Computed values

compound, symmetry, theory, reflectance (450 nm) [%], reflectance (550 nm) [%], reflectance (633 nm) [%], reflectance (650 nm) [%]
Mg5PtIn, P4/mmm, r²SCAN, 68, 70, 67, 66
V2AsN, "P63/mmc, no. 194", r²SCAN, 50, 59, 57, 57
ordered Y3CTe1.5S0.5, "C2/m, no. 12", r²SCAN, 29, 36, 35, 33
SrRh2Sb2, I4/mmm, r²SCAN, 41, 45, 49, 49
BaCu2AlSe4, "I222, no. 23", r2SCAN+rVV10, 21, 17, 15, 14
As10Te3, "R-3m, no. 166", r2SCAN+rVV10, 71, 63, 64, 64
Sr3Sc2HfAs6, "C2/m, no. 12", r2SCAN+rVV10, 31, 34, 35, 35
AsSe, "P-3m1, no. 164", r2SCAN+rVV10, 68, 62, 59, 59
ZrReSi, P-62m, r²SCAN, 54, 53, 51, 51
Sc2Pt3Zn2, "C2/m, no. 12", r²SCAN, 42, 55, 58, 57
Sr2Zn3Ga5, "P-4m2, no. 115", r²SCAN, 56, 58, 61, 60
Zr5AgIn3, "P63/mcm, no. 193", r²SCAN, 43, 45, 53, 54
V2NiGa, Immm, r²SCAN, 52, 52, 52, 52
Ho2Pd2Pb, "P4/mbm, no. 127", r²SCAN, 52, 50, 52, 52
TiTa2Rh, "P4mm, no. 99", r²SCAN, 47, 56, 64, 64
Ca4MgRh, "C2/c, no. 15", r²SCAN, 50, 59, 67, 68
Ti5Ta2Rh, "Fmm2, no. 42", r²SCAN, 53, 60, 57, 58
L21 ScNi2Al, -, r²SCAN, 41, 42, 40, 39
Ag3Au2Bi2, C2/m, r²SCAN, 62, 65, 67, 68
ZrPd7As2, "I4/mmm, no. 139", r²SCAN, 53, 57, 57, 57
Sc3Ir7P4, C2/m, r²SCAN, 50, 49, 50, 50
TiSb, "P213, no. 198", r²SCAN, 45, 46, 49, 49
Co2PdPt, Cmmm, r²SCAN, 63, 66, 66, 66
La6As3SeS2, "C2/m, no. 12", r2SCAN+rVV10, 28, 26, 17, 15
La12Ni6Sn, Im-3, r²SCAN, 52, 55, 56, 56
SrSn2Te4, "Cmcm, no. 63", r2SCAN+rVV10, 49, 45, 46, 46
MoGa12Al6, "R-3, no. 148", r²SCAN, 70, 69, 71, 72
Sc2CoZnC, "P4/mmm, no. 123", r²SCAN, 51, 45, 41, 42
Fe7Zn, "Fm-3m, no. 225", r²SCAN, 51, 58, 61, 62
CrFe, "P4/nmm, no. 129", r²SCAN, 55, 57, 58, 58
Sc2Pt9In, "P4/mmm, no. 123", r²SCAN, 66, 61, 58, 56
Pd7Ge, "Fm-3m, no. 225", r²SCAN, 55, 67, 70, 70